Simulation summary

Within GGA-PBEsol, CaZr₂N₃ (I4/mmm, no. 139) is found to have a total spin moment of 0.00 μB/formula unit. Within r²SCAN, GeO₂ (I4/m, no. 87) is found to have a total spin moment of 0.00 μB/formula unit. Ba₂Cr₂O₅ (Pbam, no. 55) was studied in PBE+U, where its total spin moment equals 0.00 μB/formula unit. AgBr₅Cl₄ (P-4, no. 81) was studied in r²SCAN+rVV10, where its total spin moment equals 0.00 μB/formula unit. Within r²SCAN+rVV10, BaCo2P2 (I4/mmm) (remark: the magnetic order is undecided) is found to have a total spin moment of 1.01 μB/formula unit. MoRu (Pm-3m, no. 221) was studied in optB86b-vdW+SOC, where its total spin moment equals 0.42 μB/formula unit. Within PBEsol+SOC, CeCu₂Pb₂ (I4/mmm, no. 139) (remark: another spin order may be lower) is found to have a total spin moment of 0.82 μB/formula unit. LiFePO4 (Pnma) was studied in optB86b-vdW (remark: in its own antiferromagnetic order), where its total spin moment equals 0.00 μB/formula unit. Within r²SCAN, MnPd₁₄Ag (P4/mmm, no. 123) is found to have a total spin moment of 8.53 μB/formula unit. Within r²SCAN+rVV10, NF₃ (I23, no. 197) is found to have a total spin moment of 0.00 μB/formula unit. Within r²SCAN, La3Lu4Th4 (I4/mmm) is found to have a total spin moment of 0.00 μB/formula unit. Rb₃NiS₃ (C2/m, no. 12) was studied in r²SCAN, where its total spin moment equals 0.00 μB/formula unit. Be₂(BO₃)(NO₃) (P1, no. 1) was studied in r²SCAN, where its total spin moment equals 0.00 μB/formula unit. CsMoMn₃O₉ (P-6c2, no. 188) was studied in PBE+U (remark: another spin order may be lower), where its total spin moment equals 10.00 μB/formula unit. Within r²SCAN, LiMgAlF6 (R3) is found to have a total spin moment of 0.00 μB/formula unit. Within r²SCAN, Ti₂V₂GaC₃ (P6₃/mmc, no. 194) is found to have a total spin moment of 0.00 μB/formula unit.